Calculated properties

compound, method, remark, result
cubic LaRh₂(111) grown on cubic MgAu(111), r²SCAN+rVV10, -, work of separation per unit area 2.34 J/m^2; minimum distance across the interface d_min 2.53 angstrom; contact potential difference (CPD) -0.45 eV
"P42/mnm IrO2(100) on P42/mnm TiO2(110), fit 2", r²SCAN+rVV10, this method failed a lab check: work of separation, work of separation per unit area 0.528 J/m^2
hexagonal ZnO(112̄0) grown on rhombohedral Ga₂O₃(011̄2), r²SCAN+rVV10, -, work of separation per unit area 2.69 J/m^2; minimum distance across the interface d_min 1.89 angstrom; interface dipole -0.532 eV
cubic Na₂S(111) grown on orthorhombic Sb₂S₃(100), r²SCAN+rVV10, -, work of separation per unit area 0.272 J/m^2; minimum distance across the interface d_min 2.74 angstrom; interface dipole -1.33 eV
hexagonal Dy(0001) grown on orthorhombic GeSe(100), r²SCAN+rVV10, this method failed a lab check: work of separation, work of separation per unit area 2.11 J/m^2
orthorhombic Y₄C₅(010) grown on orthorhombic Ca₂SiO₄(100), r²SCAN+rVV10, this method failed a lab check: work of separation, work of separation per unit area 1.47 J/m^2
tetragonal CdZnTe₂(100) [zincblende (110)] grown on tetragonal Ca₄Sb₂O(001), r²SCAN+rVV10, -, work of separation per unit area 0.424 J/m^2; minimum distance across the interface d_min 2.93 angstrom; interface dipole 0.850 eV
L12 NbRh₃(100) grown on TiSi₂(010) [Cmcm], r²SCAN+rVV10, -, work of separation per unit area 4.85 J/m^2; minimum distance across the interface d_min 2.28 angstrom; contact potential difference (CPD) -0.66 eV
hexagonal SrIn₂P₂(101̄0) grown on cubic AlAs(110), r²SCAN+rVV10, -, work of separation per unit area 0.420 J/m^2; minimum distance across the interface d_min 2.75 angstrom; interface dipole -0.601 eV
tetragonal HfSiS(001) grown on cubic BaO(100), r²SCAN+rVV10, this method failed a lab check: work of separation, work of separation per unit area 0.423 J/m^2
Fm-3m CrN(100) on I4/mcm KN3(112), r²SCAN+rVV10, -, work of separation per unit area 0.637 J/m^2; minimum distance across the interface d_min 2.16 angstrom; interface dipole 1.38 eV
Cmc21 Gd3GaO6(110) on P4/nmm BiOF(001), r²SCAN+rVV10, -, work of separation per unit area 0.83 J/m^2; minimum distance across the interface d_min 2.25 angstrom; interface dipole -0.58 eV
F-43m GaAs(110) on Pnnm OsAs2(010), r²SCAN+rVV10, -, work of separation per unit area 1.62 J/m^2; minimum distance across the interface d_min 2.46 angstrom; interface dipole -0.0647 eV
Pb(001) on LiF(110) (rock salt structure), r²SCAN+rVV10, this method failed a lab check: a work of adhesion's change between two substrates, interface separation energy 0.28 J/m^2; metal–substrate work of adhesion W_a (not exceeding 2σ_metal) 0.28 J/m^2; θ_c 113 °
"tetragonal Rb₂HgO₂(110) grown on TiO₂(100) [P4₂/mnm], lattice match 2", r²SCAN+rVV10, -, work of separation per unit area 0.317 J/m^2; minimum distance across the interface d_min 3.11 angstrom; interface dipole -1.25 eV
cubic RuSi(100) grown on rock-salt CdO(100), r²SCAN+rVV10, -, work of separation per unit area 2.14 J/m^2; minimum distance across the interface d_min 1.77 angstrom
fcc Cu(111) grown on β-Mo₂N(100), r²SCAN+rVV10, -, work of separation per unit area 3.14 J/m^2; minimum distance across the interface d_min 2.50 angstrom; contact potential difference (CPD) 0.950 eV
P4/nmm CaHCl(001) on I-42d CuGaSe2(110), r²SCAN+rVV10, -, work of separation per unit area 0.240 J/m^2; minimum distance across the interface d_min 2.92 angstrom; interface dipole -0.202 eV
Fm-3m CaF2(111) on P-3m1 SnSe2(0001), r²SCAN+rVV10, -, work of separation per unit area 0.305 J/m^2; minimum distance across the interface d_min 3.35 angstrom; interface dipole 0.233 eV
orthorhombic Sr₂SnS₄(100) grown on tetragonal CuGaS₂(110), r²SCAN+rVV10, -, work of separation per unit area 0.699 J/m^2; minimum distance across the interface d_min 2.30 angstrom; interface dipole -1.61 eV
orthorhombic Ba₂ZnAs₂(010) grown on cubic AlAs(110), r²SCAN+rVV10, -, work of separation per unit area 0.567 J/m^2; minimum distance across the interface d_min 2.56 angstrom; interface dipole -1.72 eV
hexagonal Ta₄AlC₃(0001) grown on zinc-blende ZnTe(110), r²SCAN+rVV10, this method failed a lab check: work of separation, work of separation per unit area 1.95 J/m^2
interface between CuPd(110) and zinc blende-structured BN(110), r²SCAN+rVV10, this method failed its lab check, interface separation energy 1.54 J/m^2; metal–substrate work of adhesion W_a (not exceeding 2σ_metal) 1.54 J/m^2; θ_c 102 °
Fddd TiGe2(010) on Pm-3m TmTl(111), r²SCAN+rVV10, -, work of separation per unit area 2.72 J/m^2; minimum distance across the interface d_min 2.79 angstrom; contact potential difference (CPD) 1.55 eV